Task: estimate the r2SCAN meta-GGA result for a rhombohedral CaGeF6(01-12) slab (space group R-3) (outermost layer F, subsurface 2 F).
Answer: surface formation energy 0.38 J m-2